Computed values

r2SCAN+U+rVV10 predicts that monoclinic BiTi2O5 (space group P2_1/m) has a volume of the unit cell of 637.0 Å³ and a number of atoms in the cell of 48.
r2SCANh predicts that δ-CsPbI3 (space group Pnma) has a conventional cell volume of 927.4 Å³ and a number of atoms in the cell of 20.
r2SCAN+rVV10 gives trigonal Cd3HgZn2Te6 (space group P3m1) a unit cell volume of 388.9 Å³, a number of atoms in the cell of 12 and a volume per atom of 32.41 Å³.
r2SCAN predicts that W3Re2B4C3 (space group P3m1) has a unit-cell volume of 117.1 Å³, a number of formula units Z of 1 and a volume per atom of 9.760 Å³.
r2SCAN predicts that Pb2TeO5 (space group C2/m) has a conventional cell volume of 563.6 Å³ and a number of formula units Z of 4.
r2SCAN+U predicts that monoclinic Sr3Co2RhO9 (space group Cm) has a unit cell volume (Z = 2) of 358.5 Å³.
r2SCAN predicts that tetragonal TmPaGe2O8 (space group I-4m2) has a unit-cell volume of 310.8 Å³ and a number of atoms in the cell of 24.
PBEsol gives monoclinic Sr2GaSi (space group C2) a volume of the unit cell (8 atoms) of 227.6 Å³ and a volume per atom of 28.45 Å³.
r2SCAN predicts that orthorhombic MoRu2Al6 (space group Fmmm) has a unit cell volume of 511.5 Å³ and a number of atoms in the cell of 36.
r2SCAN predicts that Sc4CoRu3C8 (space group I-42m) has a unit-cell volume of 359.2 Å³ and a number of atoms in the cell of 32.
PBEsol gives rhombohedral Cs2Rb2Au7Sn2 (space group R3m) a volume of the unit cell (hexagonal axes) of 1177 Å³ and a number of atoms in the cell of 39.
r2SCAN gives orthorhombic Cr5Sn (space group Cmmm) a conventional cell volume (12 atoms) of 152.3 Å³ and a volume per atom of 12.69 Å³.
r2SCAN+rVV10 gives Pd2SeS3 (space group Cc) a conventional cell volume of 494.6 Å³ and a number of formula units Z of 4.
r2SCAN gives orthorhombic Zr3NiO (space group Cmcm) a unit cell volume (20 atoms) of 320.8 Å³.
MACE-MPA-0 (machine-learned potential) predicts that orthorhombic RhSn2 (space group Cmce) has a unit-cell volume (24 atoms) of 497.7 Å³.
MACE-MPA-0 (machine-learned potential) predicts that rocksalt bismuth monoselenide has a cell volume V of 231.2 Å³ and a number of atoms in the cell of 8.
PBEsol+D3 gives Sr2AuP (space group R-3m) (remark: doubtful: it relaxed to a cell whose proportions differ from the given one's by over 8%) a unit cell volume (hexagonal axes) of 350.3 Å³ and a number of formula units Z of 3.
PET-OMat-S (machine-learned potential) gives CoPtSi4 (space group R-3m) a unit cell volume (hexagonal axes) of 522.8 Å³ and a number of atoms in the cell of 36.
r2SCAN+rVV10 gives tetragonal Tb5SnTe4 (space group I4/m) a unit cell volume (20 atoms) of 584.4 Å³.
r2SCAN gives trigonal Mg3BiSb (space group P3m1) a unit-cell volume of 135.1 Å³ and a number of formula units Z of 1.
SevenNet-0 (machine-learned potential) gives hexagonal NbSiC2 (space group P6_3mc) (remark: doubtful: it relaxed to a cell whose proportions differ from the given one's by over 8%) a cell volume V of 96.55 Å³, a number of atoms in the cell of 8 and a volume per atom of 12.07 Å³.
LDA gives Y2ScAlO6 (space group P-6m2) a cell volume (Z = 1) of 122.2 Å³ and a volume per atom of 12.22 Å³.
PBEsol predicts that Au4SnGeSb2 (space group Cmmm) has a cell volume V of 347.3 Å³ and a number of formula units Z of 2.
HSE06 predicts that Ba(N3)Cl (space group P21/m) has a cell volume (Z = 2) of 197.1 Å³ and a volume per atom of 19.71 Å³.